Computed values

crystal  space group  theory  result
Al6YLa  P-6m2  SevenNet-l3i5 (machine-learned potential)  unit cell volume 168.4 Å³; number of atoms in the cell 8; volume per atom 21.05 Å³
Li2Co3O6  C2/m  r2SCAN  unit-cell volume (Z = 2) 190.7 Å³; volume per atom 8.670 Å³
ZnNi7Ca2B2  R-3m  r2SCAN  unit cell volume (hexagonal axes, 36 atoms) 453.2 Å³
Li2TiF6  P42/mnm  r2SCAN+D3(BJ)-ATM  conventional cell volume (Z = 2) 187.4 Å³; volume per atom 10.41 Å³